Computed values

When Ca2SnS4 (I-42d) is calculated with r2SCAN+rVV10, the theoretical smallest valence-to-conduction band separation at the same k-point is 2.35 eV. We ran PET-MAD-S 1.6 (machine-learned potential) on Ga4NP2Sb (Pm) and found that its formation energy per atom is -0.19 eV atom⁻¹. When rhombohedral ordered GaAs0.5Sb0.5 (R-3m, No. 166) is calculated with hybrid DFT (HSE06) (remark: doubtful: it includes the strain energy of another functional's geometry), the formation energy per atom is 0.00 eV atom⁻¹. We ran DFT (r2SCAN) on orthorhombic Sr-La-Ga compound SrLaGa (Pnma, No. 62) and found that its magnitude of e²qQ/h at the La site is 37.6 MHz, its highest nuclear quadrupole resonance frequency of lanthanum is 8.02 MHz, its electric field gradient Vzz at Ga is 1.77 ×10²¹ V/m², its EFG asymmetry parameter η at the Ga site is 0.67, its magnitude of e²qQ/h at the Ga site is 7.31 MHz and its highest nuclear quadrupole resonance frequency of gallium is 3.92 MHz. When triclinic C8H8N4O2 (P-1, No. 2) is calculated with r2SCAN+rVV10, the electron effective mass at 16° from [110] is 2.1 m₀ and the effective mass mn* for electrons 7° away from the c axis is 4.8 m₀. When interstitial Al in olivine-type MgAl2S4 is calculated with r2SCAN with HSE06 band edges (remark: further charges may be stable), the ZPL position for hole capture by a center of charge +1 is 2.24 eV, the lattice relaxation energy for hole capture by the +1 charge state is 0.62 eV, the mean phonon energy Eph for capture of a hole by the +1 charge state is 47 meV, the lower-bound estimate of the Huang–Rhys parameter S for hole trapping in charge state +1 is 13.2, the classical barrier for nonradiative hole capture in charge state +1 is 1.07 eV and the emission maximum assuming radiative hole capture by a center of charge +1 is 1.63 eV. We ran hybrid DFT (HSE06) on KTaS4 (C2/c) and found that its theoretical band gap Eg is 1.68 eV. We ran r2SCAN+rVV10 on P63/mmc Zr(10-11) on F-43m BAs(110) and found that its closest atomic contact across the interface is 2.31 Å and its dipole potential step across the interface is -0.981 eV. When interstitial Pr in aragonite-type PrBO3 is calculated with r2SCAN with HSE06 band edges (remark: 4f levels left out), the triple donor level (3+/2+) above Ev is 3.94 eV, the triple donor level (3+/2+) below Ec is 2.40 eV, the double donor level (2+/1+) above Ev is 4.66 eV, the double donor level (2+/1+) below Ec is 1.68 eV, the donor level (1+/0) above Ev is 4.88 eV and the donor level (1+/0) below Ec is 1.47 eV. We ran r2SCAN+rVV10 with dielectric-dependent hybrid r2SCAN band edges on F-43m ZnTe(100) on F-43m InAs(100), fit 3 (remark: this method missed its lab check) and found that its CBO (ZnTe − InAs) is 2.05 eV. When tetragonal Rh-Cu compound RhCu5 (P4/mmm, No. 123) (using the AuCu5 cell parameters) is calculated with PBEsol+SOC, the electronic DOS in a window of about ±0.2 eV centered on the Fermi energy is 0.696 states/eV per atom. When holes in AgAlSiO4 (I-4) is calculated with HSE06+SOC (remark: The holes are so heavy that they may hop rather than move in bands, which the calculation assumes), the Seebeck coefficient (1e+18 cm⁻³ doping, 600 K) is 838 uV/K, the Seebeck coefficient (1e+19 cm⁻³ doping, 600 K) is 640 uV/K, the Seebeck coefficient (1e+20 cm⁻³ doping, 600 K) is 442 uV/K and the Seebeck coefficient (1e+21 cm⁻³ doping, 600 K) is 242 uV/K. When orthorhombic barium germanide (BaGe2) (Pnma, No. 62) is calculated with DFT (r2SCAN), the formation energy per atom is -0.63 eV atom⁻¹. When C6H6N2O2 (P21/c) is calculated with r2SCAN+rVV10, the ΔE_hull is 375 meV atom⁻¹, the cohesion energy is 4.85 eV atom⁻¹ and the density is 1.55 g cm⁻³. When tetragonal vanadium selenide (V5Se4) (I4/m, No. 87) is calculated with DFT-LDA, the V/N is 15.1 Å^3/atom. We ran r2SCAN+rVV10 on tetragonal Rb-Mg-Bi compound RbMgBi (P4/nmm, No. 129) and found that its density is 5.02 g cm⁻³, its energy relative to competing phases is -148 meV atom⁻¹ and its cohesion energy is 2.35 eV atom⁻¹.